According to r2SCAN meta-GGA, tetragonal RuPdGa₂ (P4/mmm, No. 123) has an E_above_hull of 27 meV atom⁻¹, a cohesive energy per atom of 4.53 eV per atom, an electronic density of states at the Fermi level N(EF) of 0.33 per eV per atom, a bare Sommerfeld coefficient of 3.12 mJ/(mol K²) and a mass density of 10.39 g cm⁻³.
According to r2SCAN meta-GGA, trigonal ordered Hf₀.₂₅Ti₀.₇₅Mn₂ (P3m1, No. 156) has an E_above_hull of 0.0 meV atom⁻¹, a cohesive energy per atom of 4.00 eV per atom, an electronic density of states at the Fermi level N(EF) of 0.54 per eV per atom, a bare Sommerfeld coefficient of 3.78 mJ/(mol K²), a mass density of 7.20 g cm⁻³ and a ΔHf (incl. SOC) of -0.148 eV per atom.
At the r2SCAN meta-GGA level, tetragonal Hf₄VFe₅ (P4/mmm, No. 123) shows an E_above_hull of 110 meV atom⁻¹, a cohesive energy per atom of 5.43 eV per atom, an electronic density of states at the Fermi level N(EF) of 0.50 per eV per atom, a bare Sommerfeld coefficient of 11.7 mJ/(mol K²), a mass density of 11.48 g cm⁻³ and a ΔHf (incl. SOC) of -0.101 eV per atom.
According to r²SCAN+rVV10, tetragonal Ba₅BiP₂ (I4/mcm, No. 140) has an E_above_hull of 0.0 meV atom⁻¹, a cohesive energy per atom of 3.80 eV per atom, an electronic density of states at the Fermi level N(EF) of 0.08 per eV per atom, a bare Sommerfeld coefficient of 1.60 mJ/(mol K²), a mass density of 5.21 g cm⁻³ and a ΔHf (incl. SOC) of -1.201 eV per atom.
According to r2SCAN meta-GGA, orthorhombic Nb₄Fe₃Si₅ (Amm2, No. 38) has an E_above_hull of 46 meV atom⁻¹, a cohesive energy per atom of 5.78 eV per atom, an electronic density of states at the Fermi level N(EF) of 0.40 per eV per atom, a bare Sommerfeld coefficient of 11.4 mJ/(mol K²) and a mass density of 7.05 g cm⁻³.
According to r2SCAN meta-GGA, orthorhombic Ti₂Zn₂In (Cmmm, No. 65) has an E_above_hull of 41 meV atom⁻¹, a cohesive energy per atom of 3.18 eV per atom, an electronic density of states at the Fermi level N(EF) of 0.41 per eV per atom, a bare Sommerfeld coefficient of 4.80 mJ/(mol K²) and a mass density of 6.85 g cm⁻³.
According to r²SCAN+rVV10, Ce2AsI2 (P-3m1) has an E_above_hull of 0.0 meV atom⁻¹, a cohesive energy per atom of 4.61 eV per atom, an electronic density of states at the Fermi level N(EF) of 0.46 per eV per atom, a bare Sommerfeld coefficient of 5.40 mJ/(mol K²), a mass density of 5.72 g cm⁻³ and a ΔHf (incl. SOC) of -1.674 eV per atom.
According to r2SCAN meta-GGA, monoclinic PdPt₅Cu₆ (P2/m, No. 10) has an E_above_hull of 25 meV atom⁻¹, a cohesive energy per atom of 4.80 eV per atom, an electronic density of states at the Fermi level N(EF) of 0.71 per eV per atom, a bare Sommerfeld coefficient of 20.0 mJ/(mol K²), a mass density of 15.07 g cm⁻³ and a ΔHf (incl. SOC) of -0.138 eV per atom.
According to r2SCAN meta-GGA, monoclinic Ca₄PdAu (C2/c, No. 15) has an E_above_hull of 18 meV atom⁻¹, a cohesive energy per atom of 3.22 eV per atom, an electronic density of states at the Fermi level N(EF) of 0.53 per eV per atom, a bare Sommerfeld coefficient of 7.50 mJ/(mol K²), a mass density of 4.37 g cm⁻³ and a ΔHf (incl. SOC) of -0.583 eV per atom.
At the r2SCAN meta-GGA level, orthorhombic Ta₅Nb₆W (Immm, No. 71) shows an E_above_hull of 24 meV atom⁻¹, a cohesive energy per atom of 7.20 eV per atom, an electronic density of states at the Fermi level N(EF) of 1.20 per eV per atom, a bare Sommerfeld coefficient of 34.0 mJ/(mol K²), a mass density of 12.78 g cm⁻³ and a ΔHf (incl. SOC) of 0.000 eV per atom.
According to r2SCAN meta-GGA, YRu3Ga2 (P6/mmm) has an E_above_hull of 68 meV atom⁻¹, a cohesive energy per atom of 5.15 eV per atom, an electronic density of states at the Fermi level N(EF) of 0.67 per eV per atom, a bare Sommerfeld coefficient of 9.42 mJ/(mol K²) and a mass density of 8.67 g cm⁻³.
At the r²SCAN+rVV10 level, Pt3Au3Te8 (R-3m) shows an E_above_hull of 99 meV atom⁻¹, a cohesive energy per atom of 3.76 eV per atom, an electronic density of states at the Fermi level N(EF) of 0.45 per eV per atom, a bare Sommerfeld coefficient of 14.7 mJ/(mol K²), a mass density of 9.76 g cm⁻³ and a ΔHf (incl. SOC) of -0.179 eV per atom.
According to r2SCAN meta-GGA, cubic TiTaMnCo (F4̄3m, No. 216) has an E_above_hull of 54 meV atom⁻¹, a cohesive energy per atom of 5.36 eV per atom, an electronic density of states at the Fermi level N(EF) of 0.50 per eV per atom, a bare Sommerfeld coefficient of 4.76 mJ/(mol K²), a mass density of 10.4 g cm⁻³ and a ΔHf (incl. SOC) of -0.221 eV per atom.
At the r2SCAN meta-GGA level, tetragonal Sc₂CoGa (P4/mmm, No. 123) shows an E_above_hull of 0.0 meV atom⁻¹, a cohesive energy per atom of 4.44 eV per atom, an electronic density of states at the Fermi level N(EF) of 0.40 per eV per atom, a bare Sommerfeld coefficient of 3.80 mJ/(mol K²) and a mass density of 5.25 g cm⁻³.
At the r2SCAN meta-GGA level, Ca2Y2Pd3 (R-3m) shows an E_above_hull of 55 meV atom⁻¹, a cohesive energy per atom of 4.23 eV per atom, an electronic density of states at the Fermi level N(EF) of 0.81 per eV per atom, a bare Sommerfeld coefficient of 13.37 mJ/(mol K²) and a mass density of 5.61 g cm⁻³.
At the r2SCAN meta-GGA level, monoclinic U₄TiO₄Se₄ (C2/m, No. 12) shows an E_above_hull of 2 meV atom⁻¹, a cohesive energy per atom of 6.27 eV per atom, an electronic density of states at the Fermi level N(EF) of 0.62 per eV per atom, a bare Sommerfeld coefficient of 19.0 mJ/(mol K²), a mass density of 8.69 g cm⁻³ and a ΔHf (incl. SOC) of -2.554 eV per atom.
According to r2SCAN meta-GGA, orthorhombic NaNiUS₃ (Cmcm, No. 63) has an E_above_hull of 10 meV atom⁻¹, a cohesive energy per atom of 4.74 eV per atom, an electronic density of states at the Fermi level N(EF) of 0.29 per eV per atom, a bare Sommerfeld coefficient of 4.08 mJ/(mol K²), a mass density of 5.53 g cm⁻³ and a ΔHf (incl. SOC) of -1.403 eV per atom.
At the r2SCAN meta-GGA level, monoclinic MnAu₃In (P2₁/m, No. 11) shows an E_above_hull of 47 meV atom⁻¹, a cohesive energy per atom of 3.42 eV per atom, an electronic density of states at the Fermi level N(EF) of 0.26 per eV per atom, a bare Sommerfeld coefficient of 3.05 mJ/(mol K²), a mass density of 14.12 g cm⁻³ and a ΔHf (incl. SOC) of -0.254 eV per atom.
At the r2SCAN meta-GGA level, La5In2 (C2/c) shows an E_above_hull of 43 meV atom⁻¹, a cohesive energy per atom of 3.89 eV per atom, an electronic density of states at the Fermi level N(EF) of 1.04 per eV per atom, a bare Sommerfeld coefficient of 17.15 mJ/(mol K²) and a mass density of 6.54 g cm⁻³.
According to r²SCAN+rVV10, rhombohedral La₄N₃ (R3̄m, No. 166) has an E_above_hull of 0.0 meV atom⁻¹, a cohesive energy per atom of 5.86 eV per atom, an electronic density of states at the Fermi level N(EF) of 0.35 per eV per atom, a bare Sommerfeld coefficient of 5.81 mJ/(mol K²) and a mass density of 6.52 g cm⁻³.
According to r2SCAN meta-GGA, rhombohedral Sm₂Co₁₇H₃ (R3̄m, No. 166) has an E_above_hull of 92 meV atom⁻¹, an electronic density of states at the Fermi level N(EF) of 0.74 per eV per atom, a bare Sommerfeld coefficient of 38.7 mJ/(mol K²), a mass density of 8.85 g cm⁻³ and a μ_net without 4f moments of 27.37 μB per formula unit.
At the r2SCAN meta-GGA level, tetragonal SrFeGe₃ (I4mm, No. 107) shows an E_above_hull of 142 meV atom⁻¹, a cohesive energy per atom of 3.84 eV per atom, an electronic density of states at the Fermi level N(EF) of 0.34 per eV per atom, a bare Sommerfeld coefficient of 4.05 mJ/(mol K²) and a mass density of 6.02 g cm⁻³.
According to r2SCAN meta-GGA, monoclinic Sc₅Ge₂ (C2/c, No. 15) has an E_above_hull of 59 meV atom⁻¹, a cohesive energy per atom of 4.63 eV per atom, an electronic density of states at the Fermi level N(EF) of 0.58 per eV per atom, a bare Sommerfeld coefficient of 9.66 mJ/(mol K²) and a mass density of 4.03 g cm⁻³.
According to r2SCAN meta-GGA, monoclinic Ag₂Ni₂AsO₆ (C2/m, No. 12) has an E_above_hull of 35 meV atom⁻¹, a cohesive energy per atom of 4.14 eV per atom, an electronic density of states at the Fermi level N(EF) of 0.35 per eV per atom, a bare Sommerfeld coefficient of 9.2 mJ/(mol K²) and a mass density of 6.22 g cm⁻³.
At the r²SCAN+rVV10 level, rhombohedral Pd₃InSb₈ (R3̄, No. 148) shows an E_above_hull of 57 meV atom⁻¹, a cohesive energy per atom of 3.44 eV per atom, an electronic density of states at the Fermi level N(EF) of 0.47 per eV per atom, a bare Sommerfeld coefficient of 13.4 mJ/(mol K²), a mass density of 8.00 g cm⁻³ and a ΔHf (incl. SOC) of -0.242 eV per atom.
According to r2SCAN meta-GGA, rhombohedral Ti₅Au₂C₃ (R3̄m, No. 166) has an E_above_hull of 14 meV atom⁻¹, a cohesive energy per atom of 6.11 eV per atom, an electronic density of states at the Fermi level N(EF) of 0.69 per eV per atom, a bare Sommerfeld coefficient of 16.2 mJ/(mol K²), a mass density of 8.47 g cm⁻³ and a ΔHf (incl. SOC) of -0.816 eV per atom.
At the r2SCAN meta-GGA level, Mn3Ni7Ge2 (I4/mmm) shows an E_above_hull of 25 meV atom⁻¹, a cohesive energy per atom of 4.43 eV per atom, an electronic density of states at the Fermi level N(EF) of 0.42 per eV per atom, a bare Sommerfeld coefficient of 12.0 mJ/(mol K²) and a mass density of 8.46 g cm⁻³.
According to r2SCAN meta-GGA, rhombohedral ZnAl₃ (R3̄m, No. 166) has an E_above_hull of 19 meV atom⁻¹, a cohesive energy per atom of 3.04 eV per atom, an electronic density of states at the Fermi level N(EF) of 0.34 per eV per atom, a bare Sommerfeld coefficient of 3.16 mJ/(mol K²) and a mass density of 3.89 g cm⁻³.
According to r2SCAN meta-GGA, monoclinic Cu₅Ge₄ (C2, No. 5) has an E_above_hull of 110 meV atom⁻¹, a cohesive energy per atom of 3.78 eV per atom, an electronic density of states at the Fermi level N(EF) of 0.32 per eV per atom, a bare Sommerfeld coefficient of 6.84 mJ/(mol K²) and a mass density of 7.65 g cm⁻³.
At the r2SCAN meta-GGA level, Ta7Fe6B8 (P6/m) shows an E_above_hull of 44 meV atom⁻¹, a cohesive energy per atom of 6.93 eV per atom, an electronic density of states at the Fermi level N(EF) of 0.25 per eV per atom, a bare Sommerfeld coefficient of 12.2 mJ/(mol K²), a mass density of 12.43 g cm⁻³ and a ΔHf (incl. SOC) of -0.589 eV per atom.
At the r²SCAN+rVV10 level, monoclinic Tl₂InSe₃ (C2/c, No. 15) shows an E_above_hull of 65 meV atom⁻¹, a cohesive energy per atom of 3.08 eV per atom, an electronic density of states at the Fermi level N(EF) of 0.31 per eV per atom, a bare Sommerfeld coefficient of 4.44 mJ/(mol K²), a mass density of 7.72 g cm⁻³ and a ΔHf (incl. SOC) of -0.466 eV per atom.
According to r2SCAN meta-GGA, tetragonal ScHfNb (P4/nmm, No. 129) has an E_above_hull of 75 meV atom⁻¹, a cohesive energy per atom of 5.54 eV per atom, an electronic density of states at the Fermi level N(EF) of 0.97 per eV per atom, a bare Sommerfeld coefficient of 6.81 mJ/(mol K²), a mass density of 8.07 g cm⁻³ and a ΔHf (incl. SOC) of 0.068 eV per atom.